Computed values

B3 MgTe by PBE+D3(BJ) => unit-cell volume (8 atoms) 263.4 Å³
Ta3AlCN3 (space group Pmm2) by r2SCAN meta-GGA => unit-cell volume 82.77 Å³, number of formula units Z 1
Li3Sc3AlGe2 (space group P-62m) by r2SCAN meta-GGA => unit-cell volume (Z = 1) 162.6 Å³
hexagonal Zr₆NiIn₂ (space group #189) by GGA-PBEsol => unit-cell volume 187.8 Å³, number of atoms in the cell 9, volume per atom 20.86 Å³
trigonal Sc₂O (space group #164) by SevenNet-l3i5 (machine-learned potential) => unit-cell volume 45.44 Å³, number of formula units Z 1, volume per atom 15.15 Å³
monoclinic Mg₈Hg₇GeO₁₆ (space group #12) by B3LYP => unit-cell volume 881.9 Å³, number of atoms in the cell 64
SnSiC2 (space group P-4m2) by revPBE => unit-cell volume 53.41 Å³, number of atoms in the cell 4, volume per atom 13.35 Å³
orthorhombic Ni₆GaAl₅ (space group #65) by r2SCAN meta-GGA => unit-cell volume (Z = 2) 282.2 Å³